Simulation summary

Formula & Symmetry & Method & Result \\
\hline
calcite lutetium borate & - & CHGNet 0.3.0 (machine-learned potential) & volume of the unit cell (hexagonal axes, 30 atoms) 339.9 Å³; volume per atom 11.33 Å³ \\
rhombohedral BaBON & R3c & DFT-HSE06 & volume of the unit cell (hexagonal axes, 72 atoms) 1113 Å³ \\
monoclinic Nb2Zr3Ge3 & C2/m & DFT-r2SCAN & volume of the unit cell 587.8 Å³; number of atoms in the cell 32; volume per atom 18.37 Å³ \\
cubic Cd4SeS3 & Pm-3m & DFT-HSE06 & volume of the unit cell 167.8 Å³; number of formula units Z 1 \\
rhombohedral SnPbS2 & R-3m & PET-OMat-S (machine-learned potential) & volume of the unit cell (hexagonal axes, Z = 3) 312.0 Å³ \\
hexagonal Hf2Tl3Br9 & P63/m & rev-vdW-DF2 & volume of the unit cell 880.6 Å³; number of atoms in the cell 28 \\
alpha-tantalum hemicarbide & - & DFT-HSE06 & volume of the unit cell (3 atoms) 41.23 Å³ \\
monoclinic Sn2ZrS2Se4 & C2/m & HSE06+D3(BJ) & volume of the unit cell 425.2 Å³; number of atoms in the cell 18 \\
hexagonal SrGa2 (strontium digallide) & P6/mmm & PBEsol+D3(BJ) & volume of the unit cell 72.72 Å³; number of formula units Z 1; volume per atom 24.24 Å³ \\
cubic Pt6MgLi & Fm-3m & DFT-r2SCAN & volume of the unit cell (32 atoms) 472.0 Å³ \\
tetragonal ZnPt2Ni & P4/mmm & DFT-r2SCAN & volume of the unit cell 54.52 Å³; number of formula units Z 1 \\
orthorhombic Ir6TaTi5 & Immm & DFT-r2SCAN & volume of the unit cell (Z = 2) 359.5 Å³ \\
RbLi5Bi2 & P3m1 & r2SCAN+D3(BJ) & volume of the unit cell (8 atoms) 213.4 Å³ \\
tetragonal Al5Ru4Fe & P4/mmm & DFT-r2SCAN & volume of the unit cell 132.1 Å³; number of atoms in the cell 10 \\
rhombohedral TiMn8Sr5Ba4O27 & R-3m & DFT-r2SCAN & volume of the unit cell (hexagonal axes) 1725 Å³; number of atoms in the cell 135 \\
rhombohedral GeSnPCl & R3m & DFT-PBEsol & volume of the unit cell (hexagonal axes) 271.4 Å³; number of atoms in the cell 12 \\